DFT results

| Formula | Space group | Method | Remark | Result |
|---|---|---|---|---|
| Ce2Co2Ge2C | C2/m | r²SCAN | - | total spin moment 0.00 μB per formula unit |
| cubic TiAl | Fd-3m | HSE | another spin order may be lower | total magnetic moment 1.87 μB/formula unit |
| tetragonal MgBeF4 | I-4 | GGA-PBE | - | net magnetic moment 0.00 μB/formula unit |
| orthorhombic Cu2CrSiSe4 | Fmm2 | GGA-PBEsol | another spin order may be lower | magnetic moment 4.0 μB per formula unit |
| orthorhombic MnCoP | Pnma | PW91 | - | total spin moment 2.83 μB per formula unit |
| rhombohedral PdGa7Rh8F48 | R-3 | r²SCAN | the magnetic order is undecided | magnetic moment 1.00 μB per formula unit |
| tetragonal Ta4Ga2N | P4/mmm | r²SCAN | - | net magnetic moment 0.00 μB/formula unit |
| rhombohedral Al3V3P8 | R3 | GGA-PBE | another spin order may be lower | total magnetic moment 8.00 μB per formula unit |